Calculated properties

hexagonal La$_{2}$O$_{2}$S, under biaxial strain of +2.4% in the (0001) plane, other dimensions fixed by PBE+D3(BJ) → electron band mass 1.05 m_e
Li$_{3}$Br$_{3}$(ClO$_{2}$)$_{2}$ (space group C2) by derived from perturbation theory for the dielectric response (r²SCAN) → Δn (in-plane) 0.457